formula	space group	case	theory	result	experiment
Ag3IBr6	P21	-	r²SCAN+rVV10	Bader partial charge averaged over Ag sites 0.53 e; Bader partial charge averaged over I sites 0.61 e; Bader partial charge averaged over Br sites -0.37 e	-
SrZn3(CO3)4	R32	-	r2SCAN	energy offset between the first and second valence bands 0.30 eV	-
orthorhombic YRh4Ge2	Pnma	-	PBEsol	total e–ph coupling constant 0.27; percentage of the electron-phonon coupling constant λ from the three lowest branches 13 %; Tc 0.00 K; Tc^aniso 0.00 K; phonon-enhanced Sommerfeld coefficient 8.2 mJ/(K² mol of formula units); D(EF) including both spins 0.39 per eV per atom	-
tetragonal LaBiCu2O2S2	P4mm	-	r2SCAN	maximum TSM electromechanical coupling k² 25.0 %; maximum effective transverse piezoelectric stress constant of a clamped thin film 2.01 C/m²; energy-harvesting figure of merit FOM_max 11.5 GPa	-
monoclinic GeO2	C2/m	-	r2SCAN	calculated direct band gap 4.01 eV	GeO2 (rutile, P42/mnm): band gap 4.68 eV
cubic CdO2	-	O-site N, site fraction 1/16	BLYP+D3(BJ)	net spin magnetic moment per cell 1 Bohr magnetons; largest local spin magnetic moment μ_spin 0.436 Bohr magnetons	-
monoclinic CuCdGaS3	Cm	Cu on the Cd site, in the growth limit that most favours this defect	r²SCAN with HSE06 band edges	formation energy in the 0 charge state with the Fermi level at the valence band maximum 0.02 eV; formation energy in the -1 charge state with the Fermi level at the valence band maximum 0.65 eV	-
orthorhombic Ga2S2Se	Imm2	-	r2SCAN	calculated Eg (direct) 1.277 eV	-
orthorhombic ordered TaMo1.5W0.5	Cmmm	-	r²SCAN-L	volume per atom 16.5 Å3/atom	-
PtSnSe	P213	-	r2SCAN	Se 4p PDOS per atom integrated over occupied states 4.5; centre of gravity of the occupied Se 4p states with respect to the top of the valence band -3.54 eV	-
monoclinic CuNi2(PO4)2(011) slab	P21/c	outermost layer Ni, subsurface a half-occupied layer of O and O, from the bulk band edges	HSE06	conduction band minimum below the vacuum level 3.60 eV	-
monoclinic RaAc2F8	C2/m	-	r2SCAN	energy above the hull (EAH) 52 meV per atom; cohesive energy per atom 5.80 eV atom⁻¹; mass per unit volume 7.10 g/cm^3; ΔEf with SOC -4.383 eV atom⁻¹	-
orthorhombic Ca2BiO2(AsO4)	Cmc21	absolute temperature 600 K	r2SCAN	median heat-carrier MFP 6.9 nm; median phonon group velocity (heat-carrying modes) 2.3 km s⁻¹; median phonon lifetime (heat-carrying modes) 3.1 ps	-
Li2P3	C2/m	-	HSE06	calculated direct band gap 1.52 eV; calculated E_gap with SO coupling 1.46 eV	-
BaIr4Ga6	P-6m2	-	r2SCAN	Vzz(Ba) -8.34 ×10²¹ V/m²; asymmetry parameter η of the Ba EFG tensor 0.00; Ba quadrupolar coupling magnitude 47.6 MHz; max. NQR freq. (Ba) 23.8 MHz	-
triclinic C8H16CoO12	P-1	-	r²SCAN+U+rVV10	Pugh's ratio B/G 2.59; compressional wave velocity 4.35 km s⁻¹; shear sound velocity 2.20 km s⁻¹; average elastic wave velocity vm 2.46 km s⁻¹; θD 355 K; glass limit of κ_lat 1.1 W m⁻¹ K⁻¹	-
orthorhombic ordered Sc0.25Al0.75N	Amm2	external pressure of 5 GPa	PET-MAD-S 1.6 (machine-learned potential)	volume per atom 11.1 Å3/atom	-
TlGeS2	Pnma	self-trapped hole	r²SCAN+rVV10	polaron self-trapping energy 0.23 eV; trap level above the valence band edge 1.18 eV; energy cost of the lattice distortion 0.95 eV; barrier height for site-to-site hopping 0.10 eV	-
tetragonal ordered TlIn0.5Al0.5Te2	P4/nbm	temperature: 600, bands: hse06, carriers: electrons, doping: 19	phonons at Γ and the response to a field (r²SCAN+rVV10)	low-frequency dielectric constant used as input to AMSET 31.5; effective polar optical phonon energy 8 meV	-
Zr2Ta3Rh	P63/mmc	-	r2SCAN	Zr 4d PDOS per atom integrated over occupied states 2.9; mean energy of the filled zirconium 4d states measured from the Fermi level -1.56 eV; Ta 5d PDOS per atom integrated over occupied states 4.0; mean energy of the filled tantalum 5d states measured from the Fermi level -1.93 eV; Rh 4d PDOS per atom integrated over occupied states 8.2; mean energy of the filled rhodium 4d states measured from the Fermi level -3.40 eV	-
skutterudite CeRu4Sb12	-	-	r²SCAN0	heat of formation -0.57 eV atom⁻¹	-
tetragonal Dy2Pd2In	P4/mbm	-	r2SCAN	total e–ph coupling constant 0.39; percentage of the electron-phonon coupling constant λ from the three lowest branches 21 %; Tc (superconducting, no 4f moments) 0.13 K; anisotropic superconducting Tc neglecting 4f magnetic moments 0.21 K; McMillan estimate of Tc with the 4f electrons treated as non-magnetic 0.15 K; critical temperature Tc from the Allen–Dynes formula with the 4f electrons treated as nonmagnetic 0.15 K	-
tetragonal Sr2FeO3Cl	P4/nmm	-	r²SCAN+U	band-gap shift per unit pressure -2.5 meV/GPa; calculated dE_g/d ln V 0.17 eV; calculated V(∂Eg^dir/∂V) -0.01 eV; volume scaling exponent of the magnetic moment 0.06; bulk modulus B 68.3 GPa	-
NbIrS4	Pmn21	holes	HSE06+SOC	peak thermoelectric power factor per relaxation time at 300 K 7.3 ×10¹⁰ W/(m K² s); peak thermoelectric power factor per relaxation time at 600 K 11 ×10¹⁰ W/(m K² s); peak thermoelectric power factor per relaxation time at 900 K 16 ×10¹⁰ W/(m K² s)	-